arsenic triselenide (As$_2$Se$_3$) [P$\bar{1}$]; r2SCAN+rVV10; elastic constant (C11) 45.4 GPa; elastic constant (C12) 18.2 GPa; elastic constant (C13) 3.4 GPa; elastic constant (C22) 25.6 GPa; elastic constant (C23) 6.0 GPa; elastic constant (C33) 28.5 GPa
EuHP$_4$O$_{12}$ [P$\bar{1}$]; r2SCAN; elastic constant (C45) -2.1 GPa; elastic constant (C46) -6.0 GPa; elastic constant (C56) -1.1 GPa
AgCaSF [P4/nmm]; r2SCAN; elastic constant (C11) 130 GPa; elastic constant (C12) 51.8 GPa; elastic constant (C13) 49.5 GPa; elastic constant (C33) 97.0 GPa; elastic constant (C44) 29.4 GPa; elastic constant (C66) 38.9 GPa
Li$_3$Pr$_2$B$_3$O$_9$ [P2$_1$/c]; r2SCAN; elastic constant (C46) -4.5 GPa
TaSc$_2$Ca$_3$N$_6$ [C2/m]; r2SCAN; elastic constant (C44) 104 GPa; elastic constant (C55) 105 GPa; elastic constant (C66) 115 GPa; elastic constant (C15) -7.3 GPa; elastic constant (C25) 9.0 GPa; elastic constant (C35) 0.7 GPa
InAuPt$_6$ [P4/mmm]; r2SCAN; elastic constant (C11) 274 GPa; elastic constant (C12) 210 GPa; elastic constant (C13) 202 GPa; elastic constant (C33) 282 GPa; elastic constant (C44) 53.2 GPa; elastic constant (C66) 73.7 GPa
IrCoY$_2$Si$_4$ [Amm2]; r2SCAN; elastic constant (C44) 61.7 GPa; elastic constant (C55) 65.0 GPa; elastic constant (C66) 44.9 GPa
Hf2TaGe6 [C222]; r2SCAN; elastic constant (C44) 86.6 GPa; elastic constant (C55) 91.8 GPa; elastic constant (C66) 112 GPa
Al$_4$Zr$_3$C$_6$ [R$\bar{3}$m]; r2SCAN; elastic constant (C11) 401 GPa; elastic constant (C12) 122 GPa; elastic constant (C13) 85.7 GPa; elastic constant (C33) 403 GPa; elastic constant (C44) 138 GPa; elastic constant (C14) -5.5 GPa
Al$_2$ZnAg$_2$ [C2/c]; r2SCAN; elastic constant (C46) 5.4 GPa
Al$_{11}$PdLa [C2/m]; r2SCAN; elastic constant (C11) 154 GPa; elastic constant (C12) 58.8 GPa; elastic constant (C13) 68.6 GPa; elastic constant (C22) 168 GPa; elastic constant (C23) 70.2 GPa; elastic constant (C33) 103 GPa
ZnCu$_2$PtSc$_4$ [R$\bar{3}$m]; r2SCAN; elastic constant (C11) 174 GPa; elastic constant (C12) 73.0 GPa; elastic constant (C13) 62.0 GPa; elastic constant (C33) 184 GPa; elastic constant (C44) 42.3 GPa; elastic constant (C14) -12.3 GPa
NbTi$_3$Sr$_4$O$_{12}$ [Im$\bar{3}$m]; r2SCAN+U; elastic constant (C11) 355 GPa; elastic constant (C12) 103 GPa; elastic constant (C44) 107 GPa
neodymium iodate (Nd(IO$_3$)$_3$) [P2$_1$/c]; r2SCAN; elastic constant (C46) 4.3 GPa
ScZr3P4 [P2/c]; r2SCAN; elastic constant (C44) 110 GPa; elastic constant (C55) 111 GPa; elastic constant (C66) 81.8 GPa; elastic constant (C15) -39.0 GPa; elastic constant (C25) 37.5 GPa; elastic constant (C35) -0.7 GPa
inverse perovskite SnYb$_3$O; r2SCAN; elastic constant (C11) 138 GPa; elastic constant (C12) 35.8 GPa; elastic constant (C44) 53.5 GPa